Simulation summary

crystal  space group  system  method  remark  result
InSb(100) [F4̄3m] with a TiRu(100) [Pm3̄m] overlayer  -  -  r2SCAN+rVV10  -  minimum interfacial distance 2.64 Å; interfacial dipole energy -0.32 eV
zinc blende SZn  -  nickel diffusing interstitially, q=0  RPA+ on r2SCAN's orbitals  this method missed its lab check  three-dimensional diffusion barrier 0.73 eV
orthorhombic ScCuSn₂ intermetallic  Cmcm, No. 63  -  DFT-r2SCAN  -  Re(ε) at 633 nm -3.1; imaginary part of the dielectric constant at a wavelength of 633 nm 24
hexagonal cesium ruthenium oxide (Cs₂RuO₃)  P6̄2c, No. 190  -  r2SCAN+rVV10  -  energy above hull (E_hull) 25 meV per atom; cohesive energy per atom 4.23 eV/atom; density ρ 4.31 g/cm^3
orthorhombic zirconium platinum nitride (Zr₂PtN)  Cmcm, No. 63  -  DFT-r2SCAN  -  interband part of Im ε(ω) at a photon energy of 0.5 eV 60; interband part of Im ε(ω) at a photon energy of 0.75 eV 35; interband part of Im ε(ω) at a photon energy of 1 eV 22; interband part of Im ε(ω) at a photon energy of 1.25 eV 22; interband part of Im ε(ω) at a photon energy of 1.5 eV 21; interband part of Im ε(ω) at a photon energy of 2 eV 18
La8Mg2Zn  C2/m  -  DFT-r2SCAN  -  interband part of Im ε(ω) at a photon energy of 0.5 eV 105; interband part of Im ε(ω) at a photon energy of 0.75 eV 63; interband part of Im ε(ω) at a photon energy of 1 eV 46; interband part of Im ε(ω) at a photon energy of 1.25 eV 38; interband part of Im ε(ω) at a photon energy of 1.5 eV 34; interband part of Im ε(ω) at a photon energy of 2 eV 22
monoclinic CFeO₄Tl  P2/c, No. 13  -  r2SCAN+U  -  volume per atom 13.7 Å^3/atom
tetragonal cesium sodium selenide (CsNaSe)  P4₂/mmc, No. 131  -  DFT-PBEsol  -  lowest zone-center optical phonon frequency (negative if imaginary) -66.68 1/cm
tetragonal Mg₄RhZn intermetallic  I4/mcm, No. 140  -  DFT-r2SCAN  -  Re(ε) at 633 nm -10; imaginary part of the dielectric constant at a wavelength of 633 nm 14
tetragonal Sr₂Au₄In₃Ga intermetallic  P4̄m2, No. 115  -  DFT-r2SCAN  -  computed band gap Eg 0.00 eV
rhombohedral MgPt₄Ga₂Al intermetallic  R3̄m, No. 166  -  DFT-r2SCAN  -  ρλ along the worst axis 19.5 ×10⁻¹⁶ Ω m²
cubic cadmium scandium nitride (CdSc₃N)  Pm3̄m, No. 221  lattice fixed to that of MgSc₃N  WC  -  computed band gap Eg 0.00 eV
triclinic AgK₂O₂₆S₈  P1̄, No. 2  -  DFT-r2SCAN  -  computed band gap Eg 0.87 eV
orthorhombic titanium iron antimonide (TiFeSb)  Pnma, No. 62  -  DFT-r2SCAN  -  number of electrons in occupied 3d states per Ti atom 3.0; band center ε_3d − EF of occupied Ti states -1.99 eV; number of electrons in occupied 3d states per Fe atom 6.9; band center ε_3d − EF of occupied Fe states -2.47 eV; number of electrons in occupied 5s states per Sb atom 1.5; band center ε_5s − EF of occupied Sb states -10.87 eV
monoclinic potassium tin chloride (K₂SnCl₆)  P2₁/c, No. 14  -  r2SCAN+rVV10  -  average electron effective mass 0.72 m_0
tetragonal BiF₂SbSr₂Zn₂  P4mm, No. 99  -  HSE12s  -  computed lowest direct bandgap 0.512 eV
CaScGe2  Amm2  on the lattice of YScGe2  DFT-PBEsol  -  e-ph coupling constant 0.385; electron mean free path at 300 K 5.282 nm
orthorhombic nickel iron tin oxide (NiFeSnO₄)  Imma, No. 74  -  r2SCAN+U  -  separation of the two highest valence bands in the VBM spin channel 0.00 eV
tetragonal Ge₃Ni₄SiY₂  P4̄m2, No. 115  -  DFT-r2SCAN  -  volume per atom 15.4 Å^3/atom
monoclinic CClO₂Sn  C2/m, No. 12  -  TPSSh  -  computed lowest direct bandgap 3.272 eV
monoclinic strontium cobalt tantalum oxide (Sr₂CoTaO₆)  Cm, No. 8  -  DFT-r2SCAN  -  net magnetic moment μ 0.00 μB/atom
B2 CoGa  Pm3̄m, No. 221  (100) surface, top layer a half layer of Ga, then Co  DFT-r2SCAN  -  surface energy 2.27 J/m2
tetragonal CdK₂SiTe₄  I4̄2m, No. 121  -  DFT (LDA)  doubtful: it includes the strain energy of another functional's geometry  E_f -0.57 eV/atom
tetragonal Fe₅Ga₂Al intermetallic  I4/mmm, No. 139  -  r2SCAN with spin–orbit coupling  -  magnetic anisotropy energy (MAE) 0.22 meV per magnetic atom; hardness parameter κ 1.05; theoretical maximum energy product 398 kJ/m³; total spin magnetisation (μ₀M_spin) 1.41 T